DFT results

Lu2ZnHfO6 (Ibca) / r2SCANh / volume of the unit cell (Z = 8): 1029 Å³